Computed values

When TaNi3 (space group No. 223) is calculated with PET-OMAD-S (machine-learned potential), the cell volume is 97.33 Å³ and the number of formula units Z is 2.

We ran SevenNet-l3i5 (machine-learned potential) on HfTiN2O (space group No. 9) and found that its unit cell volume is 233.1 Å³ and its number of atoms in the cell is 20.

We ran LAK on rhombohedral BaTiO3 and found that its unit cell volume (hexagonal axes, 15 atoms) is 202.8 Å³.

When TaPtTl (space group No. 216) is calculated with r2SCAN, the volume of the unit cell is 247.0 Å³ and the number of atoms in the cell is 12.